Computed values

Compound	Symmetry	Functional	Average longitudinal optical (LO) phonon energy [meV]
SrSn₂Te₃	P-3m1	r2SCAN+rVV10 and r2SCAN	15